Simulation summary

r2SCAN run on NiAl3 [C2/m] finished: computed band gap = 0.00 eV; vs experiment: NiAl3 (Pnma): band gap 0 eV (metallic, no gap)
HSE06 run on CsPaH2F8 [P-3] finished: computed band gap = 6.77 eV